{"formula": "CoCsO₂", "sg": "Pna2₁, No. 33", "case": "transition: Néel", "xc": "r2SCAN+U fit to orders", "Curie–Weiss temperature Θ_CW from exchange parameters fitted to magnetic orderings [K]": -1197, "magnon bandwidth from energy mapping [meV]": 142, "magnon velocity from energy mapping [km s⁻¹]": 45.4}
{"formula": "MnBa₃Se₅", "sg": "P6₃/m, No. 176", "case": "transition: Néel", "xc": "r2SCAN+rVV10 fit to orders", "Curie–Weiss temperature Θ_CW from exchange parameters fitted to magnetic orderings [K]": -234, "magnon bandwidth from energy mapping [meV]": 22, "magnon velocity from energy mapping [km s⁻¹]": 10.5}
{"formula": "AgCr₂K₃As₄", "sg": "C2/m, No. 12", "case": "transition: Néel", "xc": "r2SCAN fit to orders", "Curie–Weiss temperature Θ_CW from exchange parameters fitted to magnetic orderings [K]": -835, "magnon bandwidth from energy mapping [meV]": 108, "magnon velocity from energy mapping [km s⁻¹]": 44.3}
{"formula": "Li4ZnIrO6", "sg": "C2", "case": "transition: Néel", "xc": "r2SCAN fit to orders", "Curie–Weiss temperature Θ_CW from exchange parameters fitted to magnetic orderings [K]": -287}
{"formula": "Rb2CuFeCl6", "sg": "Fm-3m", "case": "transition: Néel", "xc": "r2SCAN+rVV10 fit to orders", "Curie–Weiss temperature Θ_CW from exchange parameters fitted to magnetic orderings [K]": -391, "magnon bandwidth from energy mapping [meV]": 28, "magnon velocity from energy mapping [km s⁻¹]": 21.0}
{"formula": "TiCl₂F", "sg": "Immm, No. 71", "case": "transition: Néel", "xc": "r2SCAN+U fit to orders", "Curie–Weiss temperature Θ_CW from exchange parameters fitted to magnetic orderings [K]": -51, "magnon bandwidth from energy mapping [meV]": 22, "magnon velocity from energy mapping [km s⁻¹]": 11.3}